Computed values

At the HSE06 level, hcp indium metal shows a conventional cell volume (2 atoms) of 52.62 Å³.

According to BLYP, BaPtCu in P$\bar{6}$m2 has a volume of the unit cell (3 atoms) of 80.73 Å³ and a volume per atom of 26.91 Å³.

According to PBEsol, ZnGeO$_{3}$ (zinc metagermanate) in C2/m has a unit cell volume of 223.2 Å³, a number of atoms in the cell of 20 and a volume per atom of 11.16 Å³.

According to PBEsol, InGaPSb in P3m1 has a volume of the conventional unit cell of 214.9 Å³ and a number of formula units Z of 2.

At the r²SCAN level, Ca$_{2}$CoO$_{4}$ in I4/mmm shows a conventional cell volume (Z = 2) of 157.2 Å³ and a volume per atom of 11.23 Å³.

According to r²SCAN, V12Au3Al in Pmmm has a unit-cell volume (Z = 1) of 230.2 Å³.

At the r²SCAN+D3(BJ) level, BiSI (bismuth thioiodide) in C2/m shows a cell volume of 378.7 Å³ and a number of atoms in the cell of 12.

According to LDA, Ti$_{2}$W$_{5}$ in R$\bar{3}$m has a volume of the conventional unit cell (hexagonal axes, Z = 3) of 320.0 Å³.

At the PBE level, SrMgAu in Pnma shows a unit cell volume (12 atoms) of 322.1 Å³.

At the PBEsol level, Ti$_{4}$CrN$_{5}$ in Immm shows a unit-cell volume (Z = 2) of 182.6 Å³.

According to r²SCAN, RbKHf6Ti9C12O6 in P-31m has a unit cell volume of 858.2 Å³ and a number of atoms in the cell of 70.

According to r²SCAN+rVV10, ScSn2Bi3 in Cm has a unit cell volume (144 atoms) of 4346 Å³.

At the MACE-MPA-0 (machine-learned potential) level, orthorhombic CsPbBr3 in Pnma shows a volume of the unit cell of 816.3 Å³ and a number of formula units Z of 4.

At the r²SCAN level, V$_{2}$WCr in F$\bar{4}$3m shows a unit-cell volume of 213.8 Å³, a number of formula units Z of 4 and a volume per atom of 13.36 Å³.

According to r²SCAN+rVV10, orthorhombic BaNiO₂ in No. 63 has a unit cell volume of 246.9 Å³ and a number of atoms in the cell of 16.

At the PET-OMat-S (machine-learned potential) level, AuPd4 in R-3m shows a volume of the conventional unit cell (hexagonal axes) of 237.7 Å³ and a number of formula units Z of 3.